Calculated properties

With MACE-MPA-0 (machine-learned potential), we obtain for HfCuGa (P6_3/mmc, #194) a volume of the conventional unit cell (Z = 2) of 96.99 Å³ and a volume per atom of 16.16 Å³. With HSEsol, we obtain for Cu12Hg5BeSn6Se18S6 (P1, #1) a unit cell volume of 1088 Å³ and a number of formula units Z of 1. Calculations on CsCl-type CaPd (Pm-3m, #221) with r²SCAN yield a cell volume of 43.39 Å³ and a number of atoms in the cell of 2. With r²SCAN+rVV10, we obtain for TlSnIF2 (P2_1/m, #11) a cell volume of 263.6 Å³, a number of atoms in the cell of 10 and a volume per atom of 26.36 Å³. Calculations on Au2Ta2P3Cl3 (Amm2, #38) with MACE-MPA-0 (machine-learned potential) yield a cell volume V of 392.6 Å³, a number of formula units Z of 2 and a volume per atom of 19.63 Å³. Calculations on Si3Ge3N8 (Cc, #9) with r²SCAN yield a unit cell volume of 635.8 Å³ and a number of formula units Z of 4. Calculations on Ag2BeBr4 (Fd-3m, #227) with r²SCAN+rVV10 yield a volume of the unit cell of 1338 Å³, a number of formula units Z of 8 and a volume per atom of 23.89 Å³. Calculations on Mo2SSe2Te (P3m1, #156) with PET-MAD-S 1.6+D3(BJ) (machine-learned potential) yield a conventional cell volume of 126.1 Å³ and a number of formula units Z of 1.